Calculated properties

rhombohedral MgCd₄O₅ in R3m, No. 160 by MACE-MPA-0 (machine-learned potential) => unit-cell volume (hexagonal axes) 481.6 Å³, number of formula units Z 3
VCoAl5 in P4/mmm by DFT-r2SCAN => unit cell volume (Z = 1) 103.6 Å³
cubic YAl₂ in Fd3̄m, No. 227 by DFT-PBEsol => cell volume V 475.9 Å³, number of formula units Z 8
MgLa2NbO6 in R-3 by PET-OMat-S (machine-learned potential) => unit-cell volume (hexagonal axes, Z = 3) 391.2 Å³
tetragonal Cs₃RbTe₂ in P4̄m2, No. 115 by PBEsol+D3(BJ) => unit-cell volume 310.6 Å³, number of formula units Z 1, volume per atom 51.77 Å³
orthorhombic In₂SnS in Pmm2, No. 25 by SevenNet-0 (machine-learned potential) (remark: doubtful: it relaxed to a cell whose proportions differ from the given one's by over 8%) => cell volume V 129.8 Å³, number of atoms in the cell 4
tetragonal Cd₂HgTe₃ in I4̄m2, No. 119 by Stillinger-Weber (force field) => volume of the unit cell (12 atoms) 406.6 Å³
ZrSb2 in I4/mcm by DFT-r2SCAN => cell volume 293.3 Å³, number of atoms in the cell 12
cubic MgMnAu₂ in Fm3̄m, No. 225 by DFT-PBEsol => unit-cell volume (16 atoms) 260.9 Å³
rhombohedral BaMg₃(CO₃)₄ in R32, No. 155 by DFT-r2SCAN => cell volume (hexagonal axes) 654.0 Å³, number of atoms in the cell 60, volume per atom 10.90 Å³
trigonal Sr₃Mn₂NbO₉ in P3̄m1, No. 164 by r2SCAN+U => unit cell volume 179.6 Å³, number of formula units Z 1
rhombohedral Ta₂Nb₂C₃ in R3̄m, No. 166 by PET-OMAD-S (machine-learned potential) => volume of the conventional unit cell (hexagonal axes) 256.4 Å³, number of formula units Z 3
montroydite (HgO) in Pnma by HSE06+D3 => volume of the conventional unit cell 137.8 Å³, number of atoms in the cell 8
orthorhombic YNiGe in Imm2, No. 44 by DFT-r2SCAN => volume of the conventional unit cell 217.7 Å³, number of atoms in the cell 12, volume per atom 18.14 Å³
rhombohedral AlSiP in R3m, No. 160 by DFT-r2SCAN => unit-cell volume (hexagonal axes) 369.5 Å³, number of atoms in the cell 18
monoclinic SnO in P2₁/c, No. 14 by r2SCAN+rVV10 => cell volume 152.7 Å³, number of atoms in the cell 8
monoclinic In₄P₂AsSb in Cm, No. 8 by DFT-PBEsol => unit cell volume (16 atoms) 451.1 Å³
Cu in Fm-3m by PBEsol+SOC => conventional cell volume 45.43 Å³, number of atoms in the cell 4, volume per atom 11.36 Å³
tetragonal Sr₄Cl₃FAt₄ in I4̄2m, No. 121 by rVV10 => unit cell volume 768.8 Å³, number of formula units Z 2, volume per atom 32.03 Å³
rhombohedral BaGdO₂ in R3̄m, No. 166 by DFT-r2SCAN => cell volume (hexagonal axes, Z = 3) 208.2 Å³, volume per atom 17.35 Å³
tetragonal RhNi₂Zn₃ in P4/mmm, No. 123 by DFT-r2SCAN => unit cell volume 72.92 Å³, number of atoms in the cell 6, volume per atom 12.15 Å³
monoclinic Pd₃AuNb₂Te₁₂ in C2/m, No. 12 by r2SCAN+rVV10 => unit cell volume 977.0 Å³, number of formula units Z 2
orthorhombic BaSrCoNiO₅ in Pmmm, No. 47 by DFT-PBE => volume of the conventional unit cell 117.4 Å³, number of atoms in the cell 9
monoclinic Sc₂HI₃ in C2/m, No. 12 by r2SCAN+rVV10 => volume of the conventional unit cell (Z = 4) 687.4 Å³, volume per atom 28.64 Å³